Simulation summary

magnesium metagermanate (C2/m) by RPBE → unit cell volume 238.1 Å³, number of atoms in the cell 20
NbSb6O12 (R-3) by GGA-PBEsol → unit cell volume (hexagonal axes, 57 atoms) 846.6 Å³
AlFeRuHf (F-43m) by optB86b-vdW → unit cell volume (16 atoms) 229.6 Å³
Ga4InAs5 (Cm) by HSE → unit cell volume (20 atoms) 478.3 Å³